Calculated properties

Ag<sub>2</sub>ZnSiTe<sub>4</sub> in I-4, #82
functional: DFT (PBEsol)
remark: doubtful
mean high-frequency relative permittivity: 11.64
static refractive index n(0) averaged over directions: 3.412

ordered Si<sub>0.4375</sub>Ge<sub>0.5625</sub> in P3m1, #156, +2.4% uniaxial deformation along [0001]
functional: hybrid DFT (HSE06)
calculated min. direct gap: 1.066 eV
strain-induced change in total energy: 7.210 meV/atom
uniaxial tensile stress (negative in compression): 4.395 GPa

NiZn<sub>2</sub>Al<sub>6</sub> in P-62m, #189
functional: DFT (r2SCAN)
reflectivity (450 nm): 79 %
reflectivity (550 nm): 72 %
reflectivity (633 nm): 75 %
reflectivity (650 nm): 75 %

Rh<sub>3</sub>InPbS<sub>2</sub> in R-3m, #166, n-type conduction
functional: HSE06+SOC
thermoelectric power (TEP) at 900 K with doping of 1e+18 per cubic centimetre: -15 uV/K
thermoelectric power (TEP) at 900 K with doping of 1e+19 per cubic centimetre: -15 uV/K
thermoelectric power (TEP) at 900 K with doping of 1e+20 per cubic centimetre: -18 uV/K
thermoelectric power (TEP) at 900 K with doping of 1e+21 per cubic centimetre: -37 uV/K

ZrMo2O8 in C2/m, electrons
functional: PBEsol on HSE06 bands+SOC
charge-carrier drift mobility μ at a temperature of 300 K: 20 cm² V⁻¹ s⁻¹
μ<sub>w</sub> (300 K): 28 cm² V⁻¹ s⁻¹
D(300 K): 0.52 cm²/s
momentum relaxation time at 300 K: 12 fs
acoustic-mode share of the electrical resistance to the nearest 5 per cent: 15
m*<sub>cond</sub>(300 K): 1.0 m_0

SrLaPd<sub>4</sub>Sn<sub>2</sub> in P-6m2, #187
functional: DFT (r2SCAN)
closest Pd–Sn contact distance: 2.72 Å
closest La–Pd contact distance: 2.99 Å
closest Sr–Pd contact distance: 3.18 Å

pyrochlore Lu2V2O7 in Fd-3m, neutral O vacancy, site 48f at 0.42 0.12 0.12, O-rich
functional: r²SCAN+U
variation of the total magnetic moment: 2 μB

Sc<sub>2</sub>ZnS in Cmcm, #63
functional: DFT (r2SCAN)
DOS at the Fermi level: 0.58 per eV per atom

Sr<sub>2</sub>ZrO<sub>4</sub> in Pbam, #55
functional: hybrid DFT (HSE06)
calculated smallest valence-to-conduction band separation at the same k-point: 5.11 eV
calculated band-gap energy (incl. SOC): 5.11 eV

Na<sub>3</sub>La<sub>2</sub>YS<sub>6</sub> in C2/m, #12
functional: DFT (r2SCAN)
number of electrons in occupied 5d states per La atom: 1.8
number of electrons in occupied 4f states per La atom: 0.2
barycentre of the filled part of the La 4f band referenced to the valence band edge E<sub>v</sub>: -0.72 eV
number of electrons in occupied 4d states per Y atom: 1.7
number of electrons in occupied 3p states per S atom: 4.9
barycentre of the filled part of the S 3p band referenced to the valence band edge E<sub>v</sub>: -1.18 eV

ZnGeO<sub>3</sub> in Pnma, #62, lithium at the zinc position
functional: the study of a defect (r²SCAN, against HSE06's band edges, with one trapped carrier's self-interaction removed)
formation energy of the dopant with the Fermi level at midgap: 0.67 eV

Li3Sc3TcO8 in R-3m
functional: r²SCAN shifted to the HSE06 gap
long-wavelength index of refraction: 1.99
high-frequency relative permittivity: 3.94
refractive index n (λ = 589 nm): 2.03
zero-frequency electronic birefringence Δn(0): 0.172
birefringence at 589 nm: 0.192
Abbe number V<sub>d</sub>: 30